According to r²SCAN, amorphous W30Ni25P25Ta20 (remark: a learned potential made the glass; this method failed its lab check) has a total thermal conductivity λ at T = 600 K of 8.04 W m⁻¹ K⁻¹.
According to r²SCAN, amorphous W69Y31 (remark: a learned potential made the glass; this method failed its lab check) has a total thermal conductivity λ at T = 100 K of 1.82 W m⁻¹ K⁻¹, a total thermal conductivity λ at T = 150 K of 2.58 W m⁻¹ K⁻¹, a total thermal conductivity λ at T = 200 K of 3.30 W m⁻¹ K⁻¹, a total thermal conductivity λ at T = 250 K of 4.02 W m⁻¹ K⁻¹, a total thermal conductivity λ at T = 400 K of 6.16 W m⁻¹ K⁻¹ and a total thermal conductivity λ at T = 500 K of 7.62 W m⁻¹ K⁻¹.